MgAu4Zn2Ga (R-3m) | r2SCAN meta-GGA | density of electronic states at ε_F 0.24 per eV per atom
CuSrSi2 (Pnma, orthorhombic) | r2SCAN meta-GGA | density of electronic states at ε_F 0.30 per eV per atom
Ru2Y3Si4 (C2/m, monoclinic) | r2SCAN meta-GGA | density of electronic states at ε_F 0.43 per eV per atom
Pd7Al2Si2 (Imm2) | r2SCAN meta-GGA | density of electronic states at ε_F 0.22 per eV per atom
Y6CuSb2 (P-62m) | r2SCAN+rVV10 | density of electronic states at ε_F 0.64 per eV per atom
Zn3Ru4Nb2 (P-3m1, trigonal) | r2SCAN meta-GGA | density of electronic states at ε_F 0.31 per eV per atom
Bi3Sr3Ba2 (P63/mcm, hexagonal) | r2SCAN+rVV10 | density of electronic states at ε_F 0.13 per eV per atom
MoZr5N6 (C2/m, monoclinic) | r2SCAN meta-GGA | density of electronic states at ε_F 0.40 per eV per atom
Ti3Ir2Pt (P4/mmm) | r2SCAN meta-GGA | density of electronic states at ε_F 0.72 per eV per atom
GaIr5Ti4 (P4/mmm, tetragonal) | r2SCAN meta-GGA | density of electronic states at ε_F 0.72 per eV per atom
Bi2CoY5 (Pnma, orthorhombic) | r2SCAN+rVV10 | density of electronic states at ε_F 0.50 per eV per atom
ZnTi4Zr (P4/mmm, tetragonal) | r2SCAN meta-GGA | density of electronic states at ε_F 1.09 per eV per atom
Am4NpO10 (I4/mmm, tetragonal) | r2SCAN meta-GGA | density of electronic states at ε_F 0.62 per eV per atom
TiMnRuRh (F-43m) | r2SCAN meta-GGA | density of electronic states at ε_F 0.86 per eV per atom
La2Mg4NiRu (Amm2) | r2SCAN meta-GGA | density of electronic states at ε_F 0.63 per eV per atom
Cr3Ni2N (P4132) | r2SCAN meta-GGA | density of electronic states at ε_F 0.66 per eV per atom
Ga3Pt4TiY2 (P-4m2, tetragonal) | r2SCAN meta-GGA | density of electronic states at ε_F 0.68 per eV per atom
PdMn3N antiperovskite | r2SCAN meta-GGA | density of electronic states at ε_F 0.39 per eV per atom
ordered Mn2In0.5Ga0.5C (P-6m2, hexagonal) | r2SCAN meta-GGA | density of electronic states at ε_F 0.36 per eV per atom
Pd8ScSb2 (C2/m, monoclinic) | r2SCAN meta-GGA | density of electronic states at ε_F 0.36 per eV per atom
AlNi15Ti4 (P4/mmm, tetragonal) | r2SCAN meta-GGA | density of electronic states at ε_F 0.26 per eV per atom
Sc8C3OSe3 (R-3m, rhombohedral) | r2SCAN meta-GGA | density of electronic states at ε_F 0.38 per eV per atom
LaIrGe (Pnma) | r2SCAN meta-GGA | density of electronic states at ε_F 0.53 per eV per atom
ZnPtSi (Pnma, orthorhombic) | r2SCAN meta-GGA | density of electronic states at ε_F 0.29 per eV per atom